{"formula": "PtMo", "sg": "#51", "xc": "LDA", "conventional cell volume (Z = 2) [Å³]": 58.73}
{"formula": "Au3BiSe4", "sg": "I-42m", "xc": "r2SCAN+rVV10", "conventional cell volume (Z = 2) [Å³]": 435.6}
{"formula": "Pb5SnS2Te4", "sg": "Pm", "xc": "r2SCAN", "conventional cell volume (Z = 1) [Å³]": 384.7}
{"formula": "Mg3Pd3As4", "sg": "P-43m", "xc": "AM05", "conventional cell volume [Å³]": 208.5, "number of atoms in the cell": 10}
{"formula": "Sn2NiMgO6", "sg": "#146", "xc": "r2SCAN", "conventional cell volume (hexagonal axes, Z = 3) [Å³]": 335.7}
{"formula": "SnCdAsSb", "sg": "#160", "xc": "LDA", "conventional cell volume (hexagonal axes) [Å³]": 360.0, "number of atoms in the cell": 12, "volume per atom [Å³]": 30.00}
{"formula": "Mg2STe", "sg": "R3m", "xc": "LDA", "conventional cell volume (hexagonal axes, 12 atoms) [Å³]": 320.0}
{"formula": "PdNi5", "sg": "#123", "xc": "EAM (force field)", "conventional cell volume (Z = 1) [Å³]": 69.90}
{"formula": "Pd2Zr3Ti", "sg": "#99", "xc": "HISS", "conventional cell volume [Å³]": 114.1, "number of formula units Z": 1}
{"formula": "Ta3LaSr3O12", "sg": "#160", "xc": "PBEsol", "conventional cell volume (hexagonal axes) [Å³]": 740.2, "number of formula units Z": 3}
{"formula": "Al2CuRh3", "sg": "#123", "xc": "SevenNet-0 (machine-learned potential)", "conventional cell volume [Å³]": 81.43, "number of formula units Z": 1}
{"formula": "LiGaSe2", "sg": "I-42d", "xc": "WC", "conventional cell volume [Å³]": 373.9, "number of atoms in the cell": 16}